We ran r2SCAN on YFe3Si2 (space group P6/mmm) and found that its volume of the conventional unit cell (6 atoms) is 86.10 Å³. We ran AM05 on cubic LaAlO3 and found that its volume of the conventional unit cell is 53.67 Å³, its number of formula units Z is 1 and its volume per atom is 10.73 Å³. We ran r²SCAN+rVV10 on C14H18O3 (space group P2_1) and found that its volume of the conventional unit cell (Z = 2) is 578.2 Å³. When Cd3In (space group Immm) is calculated with PBEsol+D3(BJ), the volume of the conventional unit cell (Z = 2) is 168.9 Å³. We ran GFN1-xTB (tight binding) on InAl4PAs4 (space group R3m) and found that its volume of the conventional unit cell (hexagonal axes, 30 atoms) is 675.6 Å³ and its volume per atom is 22.52 Å³. When Cd2MgF6 (space group P-3m1) is calculated with PBEsol, the volume of the conventional unit cell is 109.0 Å³ and the number of atoms in the cell is 9. When Sr2HfZrO6 (space group I4/m) is calculated with PBE, the volume of the conventional unit cell (20 atoms) is 281.6 Å³. When TiP-type ZrP is calculated with r2SCAN, the volume of the conventional unit cell is 149.7 Å³ and the number of formula units Z is 4.